Computed values

crystal & space group & method & calculated band gap [eV] & experimental value \\
\hline
norbergite-type Al₃BO₆ & - & hybrid DFT (HSE06) & 7.57 & - \\
rock salt SrO & Fm3̄m & DD-RSH-CAM & 6.20 & band gap = 5.8 eV \\